First-principles data

Q: What does r²SCAN give for ordered Ta0.75Nb0.25V2 (space group P3m1, No. 156)?
A: The smallest vanadium–vanadium separation d_min is 2.49 Å, the minimum Ta–V interatomic distance is 2.89 Å and the minimum Nb–V interatomic distance is 2.90 Å.

Task: estimate the r²SCAN result for CsCO2N6 (space group P21/c, No. 14).
Answer: minimum O–N interatomic distance 1.24 Å, smallest nitrogen–nitrogen separation d_min 1.29 Å, minimum C–N interatomic distance 1.33 Å and minimum Cs–O interatomic distance 3.09 Å

Task: estimate the r2SCAN+rVV10 result for C14H8CuF4N4O4 (space group P-1, No. 2).
Answer: minimum Cu–N interatomic distance 1.96 Å

Task: estimate the r²SCAN result for Ba3Ho2OsO9 (space group P-3m1, No. 164).
Answer: minimum Os–O interatomic distance 1.92 Å, minimum Ho–O interatomic distance 2.14 Å and minimum Ba–O interatomic distance 2.89 Å

Task: estimate the r2SCAN+rVV10 result for BaInBi2 (space group C2/c).
Answer: minimum In–Bi interatomic distance 2.95 Å and minimum Ba–Bi interatomic distance 3.59 Å

Task: estimate the r²SCAN result for La3Zn8In3 (space group Immm).
Answer: smallest zinc–zinc separation d_min 2.52 Å, minimum Zn–In interatomic distance 2.68 Å, smallest indium–indium separation d_min 3.12 Å and minimum La–Zn interatomic distance 3.20 Å

Q: What does r²SCAN give for Mn3Zr3S8 (space group R-3m)?
A: The minimum Mn–S interatomic distance is 2.37 Å and the minimum Zr–S interatomic distance is 2.59 Å.

Q: What does r²SCAN give for Ga2AlCrSe6 (space group C2/c, No. 15)?
A: The minimum Ga–Se interatomic distance is 2.38 Å, the minimum Al–Se interatomic distance is 2.52 Å and the minimum Cr–Se interatomic distance is 2.53 Å.